First-principles data

1. tetragonal ThRhSi3 (I4mm): r2SCAN volume 17.6 Å3/atom